r2SCAN predicts that rhombohedral ULaN$_{2}$ (space group R$\bar{3}$m) has a total magnetic moment of 0.00 μB/formula unit.
r2SCAN gives rhombohedral WPb$_{3}$O$_{6}$ (space group R3) a total magnetic moment per formula unit of 0.00 μB.
r2SCAN predicts that GdNiGa2 (space group Cmmm) has a total spin moment per formula unit of 0.00 μB.
r2SCAN predicts that monoclinic V$_{3}$B$_{8}$ (space group C2/m) has a magnetic moment of 0.00 μB/formula unit.
r2SCAN predicts that monoclinic FeCrAs$_{4}$ (space group P2/m) has a net magnetic moment of 0.00 μB per formula unit.
r2SCAN predicts that monoclinic Ag$_{2}$Pd$_{5}$Si$_{3}$ (space group Pm) has a magnetic moment of 0.00 μB per formula unit.
r2SCAN gives hexagonal Mn$_{10}$Ge$_{3}$Si$_{3}$ (space group P$\bar{6}$2m) a magnetic moment per formula unit of 29.11 μB.
PBE gives tetragonal MnThC (space group P4$_{2}$/mmc) a net moment per formula unit of 0.00 μB.
r2SCAN+U gives triclinic V$_{2}$O$_{3}$ (space group P$\bar{1}$) a total magnetic moment of 0.00 μB per formula unit.
r2SCAN predicts that orthorhombic Cu$_{2}$Sc$_{6}$Ge (space group Immm) has a total magnetic moment of 0.00 μB per formula unit.
r2SCAN gives monoclinic CrNa$_{2}$O$_{3}$ (space group Cc) (remark: the magnetic order is undecided) a total magnetic moment per formula unit of 2.00 μB.
r2SCAN gives columbite Nb$_{2}$FeO$_{6}$ (remark: the magnetic order is undecided) a total magnetic moment of 4.00 μB per formula unit.